DFT results

lithium fluorosulfonate (LiSO₃F) [C2/m] by r2SCAN+rVV10 shifted to the HSE06 gap → RI at 589 nm (3° from the c axis) 1.47, principal refractive index at 589 nm (axis close to the bc-plane normal) 1.52, index of refraction along b at a wavelength of 589 nm 1.53
BaCa₃Rh [P1] by r²SCAN → cell volume per atom 38 Å^3/atom
Fr₃TeSe [P-6] by r2SCAN+rVV10 → hull distance 0.0 meV per atom, volumetric mass density 5.91 g/cc, ΔE_f with SOC -1.164 eV per atom
NH₄BH₄ [Pma2] by r2SCAN+rVV10 shifted to the HSE06 gap → RI at 589 nm (along a) 1.63, index of refraction along b at a wavelength of 589 nm 1.63, index of refraction for c-polarized light (589 nm) 1.64